Calculations on Hf2VMoGa2 (P-4m2) with TM yield an average DOS within approximately ±0.4 eV of the Fermi level of 0.653 states/eV per atom and a formation energy referenced to the P4/nmm phases of HfVGa and HfMoGa of -27.57 meV per atom.